DFT results

Ca3TeBr4 (space group P-3m1)
functional: r2SCAN+D3
magnetic moment per formula unit: 0.00 μB

LiYCr2O6 (space group Pmn21)
functional: PBE+U
remark: another spin order may be lower
magnetic moment: 4.0 μB/formula unit

Al4CuGdGe2 (space group C2/m)
functional: r2SCAN
remark: another spin order may be lower
total magnetic moment: 7.07 μB/formula unit

MoKCs2Br3F3 (space group Fmm2)
functional: HSEsol
remark: another spin order may be lower
total magnetic moment: 3.0 μB per formula unit

RhGeAs (space group Pmn21)
functional: r2SCAN+rVV10
net moment per formula unit: 0.00 μB

Cu2TlKF6 (space group Fm-3m)
functional: r2SCAN
total spin moment per formula unit: 2.0 μB

IrSi3As3 (space group P1)
functional: r2SCAN
total spin moment: 0.00 μB/formula unit

FeCoTe2 (space group Imm2)
functional: PBEsol
remark: another spin order may be lower
total spin moment: 1.51 μB/formula unit

CoLaAs (space group P63/mmc)
functional: PBE
net magnetic moment: 0.00 μB per formula unit

FeNiSi (space group P63/mmc)
functional: mBEEF
remark: other calculations of this phase find no net moment
M_tot: 2.47 μB per formula unit

Ba2PtGa (space group Amm2)
functional: r2SCAN
magnetic moment: 0.00 μB/formula unit

CuY2KS4 (space group Cmcm)
functional: r2SCAN+rVV10
net moment per formula unit: 0.00 μB

C28H16Cu2F8N2O10 (space group P-1)
functional: r2SCAN+rVV10
M_tot: 1.00 μB per formula unit

CoMnAs4 (space group P2/m)
functional: LDA (VWN)
remark: another spin order may be lower
net magnetic moment: 0.73 μB/formula unit

PbNi9Fe2 (space group P4/mmm)
functional: PBEsol
remark: another spin order may be lower
net moment: 10.21 μB/formula unit

Bi2Sn5O13 (space group P-1)
functional: r2SCAN+rVV10
magnetic moment per formula unit: 0.00 μB

Au5PtCoFe (space group Pmm2)
functional: WC
remark: another spin order may be lower
magnetic moment: 5.07 μB/formula unit

Ru4CoMn3 (space group P-3m1)
functional: r2SCAN
net moment: 0.00 μB/formula unit

Cd2Y (space group P6/mmm)
functional: r2SCAN
total spin moment: 0.22 μB per formula unit

Zn3Mo2O9 (space group P21/m)
functional: r2SCAN
magnetic moment: 0.00 μB per formula unit

V2OF5 (space group P1)
functional: r2SCAN+U
total spin moment: 3.00 μB per formula unit

Mn4Mg2Se4TeS (space group Cm)
functional: LDA
remark: another spin order may be lower
magnetic moment per formula unit: 20.00 μB

AlGa3Ca2 (space group P-6m2)
functional: r2SCAN
net magnetic moment: 0.00 μB per formula unit

Hf(CO3)2 (space group I-42d)
functional: r2SCAN+rVV10
magnetic moment: 0.00 μB per formula unit

Fe3CoPdCu (space group P3m1)
functional: HISS
remark: another spin order may be lower
magnetic moment: 10.96 μB per formula unit

Th3S2 (space group I4/mmm)
functional: PBE
total spin moment: 0.00 μB per formula unit

Rb2KCrCl6 (space group Fm-3m)
functional: HSE06
remark: the magnetic order is undecided
net magnetic moment: 0.00 μB per formula unit

AlRh2Mn (space group P4/mmm)
functional: LDA
remark: other calculations of this phase find no net moment
total magnetic moment per formula unit: 4.03 μB

FeTiO5P (space group C2/m)
functional: r2SCAN+U
total spin moment per formula unit: 0.00 μB

Mg16Sn15SiAs16P16 (space group C2)
functional: HSEsol
total spin moment: 0.00 μB/formula unit

PbWO4 (space group P2/c)
functional: r2SCAN+rVV10
net magnetic moment: 0.00 μB/formula unit

CdMg2Te3 (space group P3m1)
functional: r2SCAN+rVV10
magnetic moment: 0.00 μB/formula unit